{"compound": "ScSbO4", "space_group": "Pnc2", "method": "r²SCAN", "lattice thermal conductivity in its best direction at 300 K by the Boltzmann equation in r2SCAN [W/(m K)]": 19.00, "ratio of the lattice thermal conductivity to the linear expansion at 300 K in r2SCAN [MW/m]": 4.24}
{"compound": "La4InGaN2", "space_group": "P-6m2", "method": "PBEsol", "elastic constant C33 [GPa]": 102.5, "elastic constant C44 [GPa]": 12.53, "Poisson's ratio (Hill average)": 0.392, "longitudinal speed of sound in a polycrystal [km/s]": 3.486, "transverse speed of sound in a polycrystal [km/s]": 1.471, "elastic Debye temperature [K]": 172.1}
{"compound": "2H-tungsten disulphide", "system": "V(S) defect", "method": "DD-RSH-CAM", "transition level above valence band (0/-1) [eV]": 1.19, "transition level below conduction band (0/-1) [eV]": 0.43}
{"compound": "triclinic Ag2 Cl8 Cs1 Ir1", "space_group": "P-1", "method": "HSE06", "calculated band gap [eV]": 0.14}